{"compound": "Ti3RuPd4", "space_group": "P4/mmm, no. 123", "method": "r2SCAN+D3(BJ)-ATM", "electronic DOS in a window of about ±0.2 eV centered on the Fermi energy [states/eV per atom]": 0.489}
{"compound": "Ti6InGa", "space_group": "P-6m2, no. 187", "method": "r2SCAN", "average Bader charge of Ti [e]": 0.54, "average Bader charge of In [e]": -1.68, "average Bader charge of Ga [e]": -1.55}
{"compound": "InSb/InxGa1−xSb (x = 0.75) interface on InSb(001)", "method": "HSE06+SOC", "remark": "a layer has next to no gap", "conduction band offset Ec(In0.75Ga0.25Sb) − Ec(InSb) [eV]": -0.099, "valence band offset Ev(InSb) − Ev(In0.75Ga0.25Sb) [eV]": -0.064, "calculated band gap of InSb [eV]": 0.077, "calculated band gap of In0.75Ga0.25Sb [eV]": -0.086}
{"compound": "Cu12Zn5Ga2", "space_group": "C2/m, no. 12", "method": "r2SCAN", "average Bader charge of Cu [e]": -0.13, "average Bader charge of Zn [e]": 0.21, "average Bader charge of Ga [e]": 0.24}
{"compound": "VGe2", "space_group": "P6_222, no. 180", "system": "+2% biaxial strain in the (0001) plane, other dimensions held", "method": "r2SCAN", "mean nearest-neighbour distance [Å]": 2.600, "minimum first-shell coordination distance d_min of Ge [Å]": 2.599, "longest center-to-vertex distance in the Ge coordination polyhedron [Å]": 2.817}
{"compound": "amorphous Si88H12 at 2.258 g/cm³", "method": "r2SCAN+rVV10", "remark": "a learned potential made the glass", "harmonic vibrational heat capacity per unit mass at 100 K [J g⁻¹ K⁻¹]": 0.302, "harmonic vibrational heat capacity per unit mass at 150 K [J g⁻¹ K⁻¹]": 0.470, "harmonic vibrational heat capacity per unit mass at 200 K [J g⁻¹ K⁻¹]": 0.600, "harmonic vibrational heat capacity per unit mass at 250 K [J g⁻¹ K⁻¹]": 0.693, "harmonic vibrational heat capacity per unit mass at 300 K [J g⁻¹ K⁻¹]": 0.757, "harmonic vibrational heat capacity per unit mass at 400 K [J g⁻¹ K⁻¹]": 0.836}
{"compound": "Ti3Nb3B4", "space_group": "Amm2, no. 38", "method": "r2SCAN", "DOS at the Fermi level [per eV per atom]": 0.76}
{"compound": "FeGa3 (111) surface", "space_group": "P4_2/mnm, no. 136", "system": "Ga termination above 2 Ga", "method": "r2SCAN", "work function [eV]": 4.56}